Calculated properties

According to PET-MAD-S 1.6 (machine-learned potential), BaCuGa2 [#63] has a unit-cell volume (Z = 4) of 364.7 Å³.